tetragonal Ba$_{3}$Lu$_{2}$O$_{6}$ in I4/mmm, tetragonal by MS0 => unit cell volume (22 atoms) 397.0 Å³
hexagonal Ir$_{3}$Pt in P6$_{3}$/mmc, hexagonal by DFT-PBEsol => unit cell volume 114.8 Å³, number of formula units Z 2
cubic perovskite CsCaF$_{3}$ by PET-OMat-S (machine-learned potential) => unit cell volume (Z = 1) 96.19 Å³
monoclinic La$_{2}$PbI$_{2}$ in C2/m, monoclinic by HSE06+D3 => unit cell volume 410.1 Å³, number of formula units Z 2